DFT results

Y₄TeSe₅ (C2/m) (temperature: 300 K) was studied in r²SCAN+rVV10, where its v_median of heat carriers along the axis of smallest κ equals 1.1 km/s and its median heat-carrier lifetime in the least thermally conductive direction equals 11 ps.
Within r²SCAN+U, MnPtTeO₆ (P3̄1c) (temperature: 300 K) is found to have a median vg (heat carriers, highest-κ direction) of 2.4 km/s and a median lifetime of the phonons responsible for heat conduction along the easiest heat-flow direction of 17 ps.
RbH₃P₂O₆ (P1̄) (temperature: 300 K) was studied in r²SCAN, where its median vg (heat carriers, highest-κ direction) equals 1.3 km/s and its median lifetime of the phonons responsible for heat conduction along the easiest heat-flow direction equals 1.5 ps.
Within r²SCAN, KPtIO₆ (P312) (temperature: 300 K) is found to have a median vg (heat carriers, highest-κ direction) of 2.4 km/s and a median lifetime of the phonons responsible for heat conduction along the easiest heat-flow direction of 14 ps.
Na₂Mg(SeO₄)₂·2H₂O (P1̄) (temperature: 300 K) was studied in r²SCAN, where its median phonon group velocity (heat-carrying modes) equals 2.7 km/s and its median heat-carrier lifetime equals 3.5 ps.
Mn₂Ga₅ (P4/mbm) (temperature: 300 K) was studied in r²SCAN, where its median vg (heat carriers, highest-κ direction) equals 1.6 km/s and its median lifetime of the phonons responsible for heat conduction along the easiest heat-flow direction equals 3.9 ps.
Within r²SCAN, LaSc₃S₆ (P2₁/m) (temperature: 600 K) is found to have a v_median of heat carriers along the axis of smallest κ of 1.8 km/s and a median heat-carrier lifetime in the least thermally conductive direction of 4.5 ps.
Within r²SCAN, KMgP (P4/nmm) (at 300 K) is found to have a median vg (heat carriers, highest-κ direction) of 2.2 km/s and a median lifetime of the phonons responsible for heat conduction along the easiest heat-flow direction of 6.5 ps.
Within r²SCAN+rVV10, rhombohedral MoS₂ (temperature: 300 K) is found to have a median vg (heat carriers, highest-κ direction) of 3.3 km/s and a median lifetime of the phonons responsible for heat conduction along the easiest heat-flow direction of 29 ps.
KLaGeS₄ (P2₁) (temperature: 300 K) was studied in r²SCAN+rVV10, where its v_median of heat carriers along the axis of smallest κ equals 1.1 km/s and its median heat-carrier lifetime in the least thermally conductive direction equals 9.0 ps.
K₄Be₃O₅ (C2/c) (temperature: 300 K) was studied in r²SCAN, where its v_median of heat carriers along the axis of smallest κ equals 2.1 km/s and its median heat-carrier lifetime in the least thermally conductive direction equals 3.3 ps.
SrNb2O4 (Pbcm) (at 300 K) was studied in r²SCAN, where its median vg (heat carriers, highest-κ direction) equals 2.9 km/s and its median lifetime of the phonons responsible for heat conduction along the easiest heat-flow direction equals 10 ps.
MgGa₂Te₄ (R3̄m) (temperature: 300 K) was studied in r²SCAN+rVV10, where its v_median of heat carriers along the axis of smallest κ equals 1.4 km/s and its median heat-carrier lifetime in the least thermally conductive direction equals 120 ps.
Within r²SCAN+rVV10, AgBiO₂ (P2₁/m) (temperature: 300 K) is found to have a median vg (heat carriers, highest-κ direction) of 1.7 km/s and a median lifetime of the phonons responsible for heat conduction along the easiest heat-flow direction of 9.0 ps.
Within r²SCAN, KYbSiS₄ (P2₁) (temperature: 600 K) is found to have a median vg (heat carriers, highest-κ direction) of 1.8 km/s and a median lifetime of the phonons responsible for heat conduction along the easiest heat-flow direction of 3.8 ps.
Within r²SCAN+U, FeV₂O₆ (C2/m) (temperature: 600 K) is found to have a v_median of heat carriers along the axis of smallest κ of 1.9 km/s and a median heat-carrier lifetime in the least thermally conductive direction of 0.82 ps.
O1-NiO₂ (temperature: 600 K) was studied in r²SCAN+U+rVV10, where its median vg (heat carriers, highest-κ direction) equals 4.5 km/s and its median lifetime of the phonons responsible for heat conduction along the easiest heat-flow direction equals 11 ps.
Within r²SCAN, Na₂PtTeO₆ (P3̄1c) (temperature: 600 K) is found to have a v_median of heat carriers along the axis of smallest κ of 1.8 km/s and a median heat-carrier lifetime in the least thermally conductive direction of 6.1 ps.
Within r²SCAN, TbPS (Pnma) (temperature: 600 K) is found to have a median vg (heat carriers, highest-κ direction) of 1.9 km/s and a median lifetime of the phonons responsible for heat conduction along the easiest heat-flow direction of 5.7 ps.
SrLu₂O₄ (Pnma) (temperature: 300 K) was studied in r²SCAN, where its median vg (heat carriers, highest-κ direction) equals 2.0 km/s and its median lifetime of the phonons responsible for heat conduction along the easiest heat-flow direction equals 6.9 ps.
Ga2Te5 (C2/m) (at 600 K) was studied in r²SCAN+rVV10, where its median vg (heat carriers, highest-κ direction) equals 1.3 km/s and its median lifetime of the phonons responsible for heat conduction along the easiest heat-flow direction equals 6.8 ps.
PbTi₃O₇ (P2₁/m) (temperature: 300 K) was studied in r²SCAN, where its median vg (heat carriers, highest-κ direction) equals 2.1 km/s and its median lifetime of the phonons responsible for heat conduction along the easiest heat-flow direction equals 2.2 ps.
FePdPt₂O₆ (Cmmm) (temperature: 300 K) was studied in r²SCAN+U, where its v_median of heat carriers along the axis of smallest κ equals 2.3 km/s and its median heat-carrier lifetime in the least thermally conductive direction equals 31 ps.
SiNF (Pmn2₁) (temperature: 300 K) was studied in r²SCAN+rVV10, where its v_median of heat carriers along the axis of smallest κ equals 2.2 km/s and its median heat-carrier lifetime in the least thermally conductive direction equals 24 ps.
CaBiSbO6 (P-31c) (at 600 K) was studied in r²SCAN, where its v_median of heat carriers along the axis of smallest κ equals 1.5 km/s and its median heat-carrier lifetime in the least thermally conductive direction equals 8.9 ps.
Cs₂PtC₂ (P3̄m1) (temperature: 600 K) was studied in r²SCAN, where its median vg (heat carriers, highest-κ direction) equals 6.2 km/s and its median lifetime of the phonons responsible for heat conduction along the easiest heat-flow direction equals 1.2 ps.
RbTbCdTe₃ (Cmcm) (temperature: 300 K) was studied in r²SCAN+rVV10, where its median vg (heat carriers, highest-κ direction) equals 1.2 km/s and its median lifetime of the phonons responsible for heat conduction along the easiest heat-flow direction equals 10 ps.